Calculated properties

| formula | space group | method | remark | result |
|---|---|---|---|---|
| iron monophosphide (FeP) | I4/mmm | LDA+U | - | unit-cell volume 55.97 Å³; number of formula units Z 2 |
| Sn<sub>2</sub>ZrTiO<sub>6</sub> | P4mm | PBE | - | unit-cell volume (10 atoms) 143.3 Å³ |
| CoNiIr<sub>2</sub> | P4/mmm | r²SCAN | - | unit-cell volume (4 atoms) 51.08 Å³ |
| Cd<sub>2</sub>Zn<sub>3</sub>O<sub>5</sub> | R3m | PET-OMAD-S (machine-learned potential) | - | unit-cell volume (hexagonal axes) 401.7 Å³; number of atoms in the cell 30 |
| Sc<sub>3</sub>InN<sub>4</sub> | Pmmm | PBEsol | - | unit-cell volume 92.11 Å³; number of atoms in the cell 8 |
| CuGe2O5 | Pmc21 | HSE06 | - | unit-cell volume (16 atoms) 227.8 Å³; volume per atom 14.24 Å³ |
| Sr<sub>3</sub>Hg<sub>2</sub>H<sub>4</sub> | I4/mmm | r²SCAN | - | unit-cell volume (18 atoms) 368.3 Å³; volume per atom 20.46 Å³ |
| KNaCdS<sub>2</sub> | I-4m2 | PET-OMAD-S (machine-learned potential) | - | unit-cell volume 249.8 Å³; number of formula units Z 2 |
| LiNbCoAl | P-43m | PBEsol | - | unit-cell volume (16 atoms) 211.7 Å³ |
| ErAgS<sub>2</sub> | I4<sub>1</sub>md | r²SCAN | - | unit-cell volume 343.7 Å³; number of formula units Z 4; volume per atom 21.48 Å³ |
| InSiS<sub>3</sub> | P-31m | MACE-MPA-0+D3(BJ) (machine-learned potential) | - | unit-cell volume (10 atoms) 215.8 Å³ |
| YCu<sub>4</sub>AlGa | I-4m2 | SevenNet-l3i5 (machine-learned potential) | - | unit-cell volume 210.4 Å³; number of atoms in the cell 14; volume per atom 15.03 Å³ |
| dirhodium phosphide (Rh<sub>2</sub>P) | Fm-3m | PBE | - | unit-cell volume 171.4 Å³; number of formula units Z 4; volume per atom 14.29 Å³ |
| CsRbAu<sub>2</sub>Cl<sub>2</sub>F<sub>4</sub> | Cm | PET-MAD-S 1.6 (machine-learned potential) | - | unit-cell volume 507.4 Å³; number of atoms in the cell 20; volume per atom 25.37 Å³ |
| Cs<sub>2</sub>ZnTiSe<sub>4</sub> | I-4 | r2SCAN+rVV10 | - | unit-cell volume 527.4 Å³; number of formula units Z 2 |
| GaAlNP | R3m | PET-MAD-S 1.6 (machine-learned potential) | - | unit-cell volume (hexagonal axes) 185.6 Å³; number of formula units Z 3 |
| Sr<sub>4</sub>Al<sub>6</sub>O<sub>13</sub> | I-43m | PBEsol | - | unit-cell volume 742.9 Å³; number of formula units Z 2; volume per atom 16.15 Å³ |
| NiPd<sub>2</sub>Be<sub>3</sub> | P4/mmm | r²SCAN | - | unit-cell volume 61.92 Å³; number of atoms in the cell 6 |
| LaAuS2 | Pmma | r²SCAN | - | unit-cell volume (Z = 2) 203.7 Å³ |
| bismuth antimonate (BiSbO<sub>4</sub>) | I4<sub>1</sub>/a | vdW-DF2 | - | unit-cell volume (Z = 4) 368.5 Å³ |
| Sr<sub>2</sub>HgO<sub>2</sub>Br<sub>2</sub> | C2/m | r²SCAN | - | unit-cell volume 330.1 Å³; number of formula units Z 2 |
| KPtSi<sub>2</sub>P | I4mm | PBEsol | - | unit-cell volume (Z = 2) 179.1 Å³ |
| tetragonal BaHf2O6Sr | I-42m | r²SCAN | - | unit-cell volume 282.8 Å³; number of formula units Z 2 |
| CoAuAgSn2 | P3m1 | SevenNet-0 (machine-learned potential) | doubtful: it relaxed to a cell whose proportions differ from the given one's by over 8% | unit-cell volume 99.98 Å³; number of atoms in the cell 5 |